Simulation summary

Cu(001) on ReO3(110) (rhenium trioxide structure)
functional: r2SCAN+rVV10
interfacial separation: 1.26 Å

Cu₃Au(111)/BN(0001) (layered boron nitride type) stack
functional: r2SCAN+rVV10
interfacial separation: 3.37 Å

Sn(100)/N-terminated antiperovskite-type Ti₃AlN(001) stack
functional: r2SCAN+rVV10
interfacial separation: 2.12 Å

Cu(111)/La-terminated X1 oxyorthosilicate-type La₂SiO₅(010) stack
functional: r2SCAN+rVV10
interfacial separation: 1.91 Å

Ta(110)/rhombohedral oxyfluoride-type YOF(0001) stack
functional: r2SCAN+rVV10
interfacial separation: 2.32 Å

Zr(0001)/CuAl2-type Ta₂Si(101) stack
functional: r2SCAN+rVV10
interfacial separation: 2.03 Å

Sr(111)/GeO₂(0001) (quartz type) stack
functional: r2SCAN+rVV10
interfacial separation: -1.80 Å

Ni(111)/wurtzite-type BeO(101̄0) stack
functional: r2SCAN+rVV10
interfacial separation: 2.14 Å

Cd(0001)/HfO₂(101) (tetragonal zirconia type) stack
functional: r2SCAN+rVV10
interfacial separation: 2.60 Å

Ce(111) on YF3(111) (β-YF3 structure)
functional: r2SCAN+rVV10
interfacial separation: 1.81 Å

RuAl(110)/rock salt-type HfC(110) stack
functional: r2SCAN+rVV10
interfacial separation: 1.77 Å

Bi(0001)/In₂O₃(110) (bixbyite type) stack
functional: r2SCAN+rVV10
interfacial separation: 2.33 Å

V(110)/M′-fergusonite-type YTaO₄(010) stack
functional: r2SCAN+rVV10
interfacial separation: 1.45 Å

Co(0001)/rock salt-type BaO(110) stack
functional: r2SCAN+rVV10
interfacial separation: 1.53 Å

Al(111) on SrO(001) (rock salt structure)
functional: r2SCAN+rVV10
interfacial separation: 2.60 Å

Zn(0001)/Pb-terminated tetragonal perovskite-type PbTiO₃(100) stack
functional: r2SCAN+rVV10
interfacial separation: 2.81 Å